Simulation summary

tetragonal As3Ca2MnRh4 (space group No. 115) was studied in r2SCAN meta-GGA, where its density of states at the Fermi level equals 0.44 per eV per atom.
Electrons in NH4AsO2 (space group P21/c) was studied in r²SCAN with spin–orbit coupling, where its thermoelectric power (TEP) at 900 K with doping of 1e+18 per cubic centimetre equals -775 uV/K, its thermoelectric power (TEP) at 900 K with doping of 1e+19 per cubic centimetre equals -576 uV/K, its thermoelectric power (TEP) at 900 K with doping of 1e+20 per cubic centimetre equals -379 uV/K and its thermoelectric power (TEP) at 900 K with doping of 1e+21 per cubic centimetre equals -190 uV/K.
A 2D form of monoclinic S4Se2Sn2V (space group No. 12) (number of layers: 1) was studied in BEEF-vdW, where its net magnetic moment μ equals 0.11 μ_B/atom.
monoclinic ZnSeO3 (zinc selenite) (space group No. 14) was studied in r2SCAN meta-GGA, where its hole effective mass m_h* at 18° to the [101] axis equals 1.9 m_0, its hole effective mass m_h* at 10° to the [10−1] axis equals 3.3 m_0 and its effective mass of holes in the b direction equals 4.1 m_0.
orthorhombic CaCu2O3 (space group No. 59) (uniaxial strain ∥ [100]: -3%) was studied in DFT (PBEsol), where its cell volume per atom equals 12.0 Å3/atom.
A Cr-on-Mg substitution in orthorhombic MgO3Zn2 (space group No. 44) was studied in r²SCAN with HSE06 band edges (remark: further charges may be stable), where its zero-phonon energy for hole capture at a centre of charge +1 equals 1.89 eV, its lattice relaxation energy for hole capture by the +1 charge state equals 1.18 eV, its mean phonon energy E_ph for capture of a hole by the +1 charge state equals 65 meV, its S (Huang–Rhys, lower bound) for h⁺ capture at q = +1 equals 18.1, its classical NMP hole-capture barrier (initial charge state +1) equals 0.11 eV and its vertical emission energy for radiative hole capture by the +1 state equals 0.71 eV.
Ti2Cu4Ni2B (space group I4/mmm) was studied in DFT (PBEsol), where its cell volume per atom equals 11.7 Å3/atom.
Within r²SCAN+rVV10 with HSE06 band edges, a missing Bi atom in monoclinic BiGaIn2S6 (space group No. 11) is found to have a free-to-bound emission linewidth at 300 K (electron capture in charge state -2) of 0.49 eV.
trigonal CsF6KTh (space group No. 163) was studied in r2SCAN meta-GGA, where its energy above the convex hull equals 123 meV per atom, its cohesive energy per atom equals 5.17 eV/atom, its ρ equals 3.79 g cm⁻³ and its E_form (SOC) equals -3.758 eV/atom.
Mo2Fe3Al (space group P4/mmm) was studied in PBEsol+DMFT, where its long-time d-shell moment in the paramagnet (maximum over sites) equals 1.666 Bohr magnetons and its largest unscreened (instantaneous) d-shell local moment equals 2.223 Bohr magnetons.
Within r²SCAN+U, monoclinic CrO6SbSr2 (space group No. 14) is found to have an electron effective mass m_n* (density of states) of 0.74 m_0, an effective density of states in the conduction band at 300 K of 1.6e+19 cm⁻³, a gap to the next-higher conduction band in the same spin channel of 0.13 eV, a hole effective mass m_h* of 3.6 m_0, a hole density-of-states effective mass of 4.3 m_0 and a valence-band effective DOS at 300 K of 2.2e+20 cm⁻³.
Within r²SCAN+rVV10, rhombohedral BiInSe3 (space group No. 160) is found to have a lattice thermal conductivity along the most conductive direction at 300 K (BTE, r2SCAN) of 1.22 W/(m K).